DFT results

formula; space group; method; result
LaAuAl3; I4mm, no. 107; r²SCAN; unit-cell volume (Z = 2) 208.5 Å³
AlB2-type scandium diboride; -; PET-MAD (a learned potential that was trained on r²SCAN), at its own relaxed structure and not DFT's; "volume of the unit cell 30.12 Å³; number of atoms in the cell 3"
TiVSi; P4/nmm; MACE-MPA-0 (machine-learned potential); "unit-cell volume 85.88 Å³; number of atoms in the cell 6"
Au3GaSn; C2/m, no. 12; r²SCAN; unit cell volume (Z = 4) 403.8 Å³
Al6P3As2Sb; P3m1, no. 156; PET-MAD-S 1.6 (machine-learned potential); volume of the conventional unit cell (12 atoms) 272.4 Å³
CaYCu2Ga; Imm2; MACE-MPA-0 (machine-learned potential); "unit cell volume 203.6 Å³; number of formula units Z 2"
Ga5N3As2; C2, no. 5; r²SCAN; "unit-cell volume 303.5 Å³; number of formula units Z 2"
Cs2LiRuC6N6; Fm-3m; SevenNet-0 (machine-learned potential); cell volume V (64 atoms) 1279 Å³